Simulation summary

With r²SCAN+U, we obtain for tetragonal CrGeMoO6 in P42nm, No. 102 a Neel temperature of 100 K, a mean-field ordering temperature of 150 K, a ΘCW of 24 K, a magnon bandwidth of 94 meV, a maximum spin-wave velocity of 8.1 km/s and a lowest magnon velocity of 5.6 km/s. With r2SCAN, we obtain for orthorhombic Ca6PtAg in Amm2, No. 38 a plasma energy of 3.16 eV, a vF,rms of 4.21 ×10⁵ m/s, a product of electrical resistivity ρ and carrier mean free path λ of 22.4 ×10⁻¹⁶ Ω m², a ħω_p,min of 2.89 eV, a maximum plasma frequency of 3.51 eV and a resistivity–mean free path product along the best axis of 19.0 ×10⁻¹⁶ Ω m². Calculations on rhombohedral NbNi3Si4 in R3, No. 146 with r2SCAN yield a lowest zone-center optical phonon frequency (negative if imaginary) of 117.3 1/cm. Calculations on cubic Fe3Ir(110) in Fm-3m, No. 225 (Fe3Ir termination above Fe3Ir) with r2SCAN yield a vacuum work function of 4.9 eV. Calculations on orthorhombic YAuGeTe3 in Cmcm, No. 63 with r²SCAN+rVV10 yield a Vzz(Y) of -3.13 ×10²¹ V/m² and a (Vxx − Vyy)/Vzz at the Y site of 0.84. Calculations on triclinic Ag2NiGeS4 in P1, No. 1 (temp. 300 K) with r2SCAN yield a phonon frequency below which 50% of the heat is carried of 29 1/cm and a phonon frequency below which 90% of the heat is carried of 114 1/cm. Calculations on palladium(111) on a fluorite-structured lead fluoride (111) substrate with r²SCAN+rVV10 with HSE06 band edges yield a ΦBn of 2.94 eV. Calculations on monoclinic BaPd2O4 in P21/m, No. 11 with PBEsol yield a mean atomic volume of 14 Å³ per atom. With PBEsol, we obtain for triclinic ordered Sr3Al1.5Ga0.5As4 in P1, No. 1 an orientationally averaged effective hole mass (harmonic average) of 0.248 m_e and an energy of mixing ΔE_mix (reference states: Sr3Ga2As4 and Sr3Al2As4, both in space group C2/c) of 0.217 meV per atom. Calculations on electron transport in cubic Sr2ZrGeO6 in Fm-3m, No. 225 with r²SCAN with spin–orbit coupling yield a peak thermoelectric power factor per relaxation time at 300 K for a thermopower magnitude of 100 μV/K or more of 12 ×10¹⁰ W/(m K² s). With r²SCAN+SOC, we obtain for monoclinic HfLi2Au2Hg in Cm, No. 8 a DOS within ~0.4 eV of EF of 0.368 states/eV per atom. With r²SCAN with spin–orbit coupling, we obtain for electron transport in hexagonal ScF3 in P6/mmm, No. 191 a 300 K Seebeck coefficient when doped to 1e+18 carriers per cubic centimeter of -704 μV/K, a 300 K Seebeck coefficient when doped to 1e+19 carriers per cubic centimeter of -506 μV/K, a 300 K Seebeck coefficient when doped to 1e+20 carriers per cubic centimeter of -311 μV/K and a 300 K Seebeck coefficient when doped to 1e+21 carriers per cubic centimeter of -126 μV/K. With r²SCAN+U, we obtain for triclinic PbIn2CrF8 in P-1, No. 2 a calculated band gap of 1.9 eV. With r2SCAN, we obtain for orthorhombic CuScSnS3 in Cmc21, No. 36 a Vzz(Cu) of -1.87 ×10²¹ V/m², a (Vxx − Vyy)/Vzz at the Cu site of 0.99, a magnitude of the Cu quadrupole coupling constant of 9.92 MHz, a maximum copper nuclear quadrupole resonance (NQR) frequency of 5.71 MHz, a Vzz(Sc) of 0.88 ×10²¹ V/m² and a (Vxx − Vyy)/Vzz at the Sc site of 0.15. With r²SCAN with spin–orbit coupling, we obtain for tetragonal TaMn2Ga5 in I4/mmm, No. 139 a Ta orbital moment for magnetization along the c axis of -0.007 μB. With HSE12s, we obtain for LiPdP in F-43m (on the lattice of CuPdP) a calculated band gap of 0.0 eV.